First-principles data

MgCdSn2P4 in I-4 | r²SCAN | volume of the conventional unit cell: 403.5 Å³ | number of formula units Z: 2
beta-mercury sulfide in F-43m, no. 216 | PET-OMAD-S (machine-learned potential) | volume of the conventional unit cell: 202.6 Å³ | number of atoms in the cell: 8
La1 Ni1 Pd1 Zn1 in R3m, no. 160 | LDA | volume of the conventional unit cell (hexagonal axes, Z = 3): 217.7 Å³
K1 Nb1 O6 Pb1 Tc1 in P4mm, no. 99 | r²SCAN | volume of the conventional unit cell: 127.3 Å³ | number of formula units Z: 1
NbVAl in Pnma | r²SCAN | volume of the conventional unit cell: 191.3 Å³ | number of formula units Z: 4 | volume per atom: 15.94 Å³
rock-salt TiN in Fm-3m | GGA-PBE | volume of the conventional unit cell (Z = 4): 76.59 Å³ | volume per atom: 9.574 Å³
Ga11 Hf4 Zn1 in P4mm, no. 99 | r²SCAN | volume of the conventional unit cell: 266.4 Å³ | number of atoms in the cell: 16 | volume per atom: 16.65 Å³
Er1 Nb6 Sn5 in R-3m, no. 166 | r²SCAN | volume of the conventional unit cell (hexagonal axes): 1500 Å³ | number of atoms in the cell: 72
Al1 In1 O6 Ti1 Zn1 in R3, no. 146 | LDA+U | volume of the conventional unit cell (hexagonal axes, Z = 3): 304.6 Å³
Co2 P2 Sc1 in P-3m1, no. 164 | r²SCAN | volume of the conventional unit cell (Z = 1): 69.55 Å³
Ge1 Si10 Sn1 in Cm, no. 8 | MACE-MPA-0 (machine-learned potential) | volume of the conventional unit cell (24 atoms): 524.3 Å³
Mo1 Nb1 Pd1 Zr1 in F-43m, no. 216 | SCAN | volume of the conventional unit cell (Z = 4): 277.0 Å³
Sc3B2 in P-6m2 | r²SCAN | volume of the conventional unit cell: 79.20 Å³ | number of atoms in the cell: 5 | volume per atom: 15.84 Å³
Ti2GaC MAX phase | GGA-PBEsol | volume of the conventional unit cell (Z = 2): 106.7 Å³
ordered Hf0.5Zr0.5O2 in I41/a, no. 88 | MACE-MPA-0 (machine-learned potential) | volume of the conventional unit cell (24 atoms): 277.0 Å³ | volume per atom: 11.54 Å³
O2 Zn1 Zr4 in Cmcm, no. 63 | r²SCAN | volume of the conventional unit cell (28 atoms): 432.6 Å³ | volume per atom: 15.45 Å³
La2Ag3Sn2 in C2/m | r²SCAN | volume of the conventional unit cell: 355.2 Å³ | number of formula units Z: 2
Cu8 O2 S1 Se1 in F-43m, no. 216 | GGA-PBEsol | volume of the conventional unit cell: 777.6 Å³ | number of atoms in the cell: 48
ordered Ba0.5Ca1.5Ge in Pmc21, no. 26 | GGA-PBEsol | volume of the conventional unit cell (12 atoms): 357.4 Å³
Ni6Cu5Sn in Cmmm | r²SCAN | volume of the conventional unit cell (Z = 2): 277.2 Å³
BiTeF in P63mc | GGA-PBEsol | volume of the conventional unit cell (Z = 2): 160.5 Å³
Pd1 S1 Se1 in P213, no. 198 | SevenNet-0 (machine-learned potential) | volume of the conventional unit cell (Z = 4): 225.0 Å³ | volume per atom: 18.75 Å³
Ba1 Ge1 Pd3 in I4mm, no. 107 | GGA-PBEsol | volume of the conventional unit cell (Z = 2): 200.7 Å³
F6 Ho1 Na1 Rb2 in I4/m, no. 87 | SevenNet-l3i5 (machine-learned potential) | volume of the conventional unit cell (20 atoms): 361.7 Å³